The neutral niobium vacancy in niobium tin carbide MAX phase (P6₃/mmc, no. 194) (Nb-rich) was studied in DFT (r2SCAN), where its E_form equals 2.50 eV.